crystal	space group	theory	unit cell volume [Å³]	number of formula units Z	volume per atom [Å³]
Ta3NbC2	C2/m	DFT-PBEsol	328.1	4	13.67